DFT results

Calculations on BaMg₂P₂ (barium magnesium phosphide) (P3̄m1) (temperature: 300, grain: 50, mass of: Ba, mass: 226.0) with Boltzmann equation in PET-MAD, on a structure that the potential relaxed and DFT didn't, with Ba's mass set to 226 yield a MLIP-BTE ⟨κ_l⟩ at room temperature with one element assigned a different mass of 6.24 W m⁻¹ K⁻¹, a κ_L along the highest-κ_L direction with one element's mass modified (BTE, MLIP, 300 K) of 6.96 W m⁻¹ K⁻¹, a lattice thermal conductivity along the least conductive direction at room temperature (BTE, machine-learned potential, atomic mass of one element changed) of 4.80 W m⁻¹ K⁻¹, a ratio of maximum to minimum directional lattice thermal conductivity at room temperature from the Boltzmann transport equation with a machine learning potential and a modified atomic mass for one element of 1.45, a directionally averaged lattice thermal conductivity of the isotopically pure crystal at room temperature from the Boltzmann transport equation using a machine-learned interatomic potential, with a modified mass for one element of 6.35 W m⁻¹ K⁻¹ and an average fractional linewidth Γ/ω at room temperature from the ML-potential phonon BTE with a fictitious mass for one atomic species of 1.17 %.